Calculated properties

[r2SCAN+rVV10] Ca3GeSe2S2 (Cm, #8): volume of the unit cell (16 atoms) = 388.5 Å³, volume per atom = 24.28 Å³
[r2SCAN+U] Ni8Ge8Te7SeO48 (P312, #149): volume of the conventional unit cell (72 atoms) = 756.0 Å³, volume per atom = 10.50 Å³
[r2SCAN] InAlN2 (indium aluminum nitride) (P3m1, #156): conventional cell volume (4 atoms) = 51.75 Å³
[r2SCAN] NaAl4W3Re4O27 (Pmc21): unit cell volume = 1009 Å³, number of formula units Z = 2, volume per atom = 12.94 Å³
[r2SCAN] Zr3N2 (zirconium nitride) (R-3c, #167): unit cell volume (hexagonal axes, Z = 6) = 433.8 Å³
[PET-OMat-S (machine-learned potential)] MnS2 (manganese sulfide) (Fd-3m, #227): unit cell volume = 881.9 Å³, number of formula units Z = 16
[PBEsol] hexagonal YAlO3 (P63/mmc, #194): volume of the unit cell = 116.7 Å³, number of formula units Z = 2, volume per atom = 11.67 Å³
[MACE-MPA-0 (machine-learned potential)] Sr2Ag2CoO2S2 (I4/mmm): unit-cell volume = 318.0 Å³, number of atoms in the cell = 18
[r2SCAN+rVV10] Tb2FeSi2 (terbium iron silicide) (C2/m, #12): volume of the conventional unit cell (Z = 4) = 387.0 Å³
[r2SCAN] Mo-Ni-Zn compound MoNi9Zn2 (P4/mmm, #123): volume of the unit cell (12 atoms) = 134.2 Å³
[HSE06] BaFeSO6 (P312, #149): cell volume (9 atoms) = 111.8 Å³, volume per atom = 12.42 Å³
[r2SCAN+rVV10] TcCl4 (technetium chloride) (Pbca, #61): volume of the unit cell (Z = 8) = 971.6 Å³
[r2SCAN+rVV10] CsAgCl2 (cesium silver chloride) (Cmcm, #63): volume of the unit cell = 463.4 Å³, number of atoms in the cell = 16
[MACE-MPA-0 (machine-learned potential)] WTiGe2Si2 (P4mm, #99): cell volume (6 atoms) = 87.70 Å³
[r2SCAN] Ho2Rh12As7 (holmium rhodium arsenide) (P-3, #147): unit cell volume (Z = 1) = 328.9 Å³, volume per atom = 15.66 Å³
[r2SCAN] Si2GeO6 (C2, #5): unit-cell volume (18 atoms) = 233.0 Å³